Calculated properties

crystal, space group, case, functional, remark, result
AgInMg2Se4, I-42m, +1.5% isotropic strain within the (100) plane, PBEsol, -, average volume per atom 26.9 Å³/atom
Ac3Ga5InO14, P321, -, r2SCAN, -, oxygen 2p occupation number per atom 4.9; mean energy of the filled oxygen 2p states measured from the Fermi level -1.72 eV
Au2CsF7, C2/c, holes in the valence band, HSE06+SOC, "The holes are so heavy that they may hop rather than move in bands, which the calculation assumes", thermoelectric power at 600 K and a carrier density of 1e+18 cm⁻³ 773 uV/K; thermoelectric power at 600 K and a carrier density of 1e+19 cm⁻³ 575 uV/K; thermoelectric power at 600 K and a carrier density of 1e+20 cm⁻³ 377 uV/K; thermoelectric power at 600 K and a carrier density of 1e+21 cm⁻³ 180 uV/K
Ge2Si7Sn5, R3m, -, MACE-MPA-0 (machine-learned potential), -, E_f 0.12 eV/atom